DFT results

compound & theory & interfacial energy [J/m²] \\
\hline
Ir on GaSb(001) & r2SCAN meta-GGA & 0.625 \\
strontium/Ga2AsP(110) interface & r2SCAN meta-GGA & -2.55 \\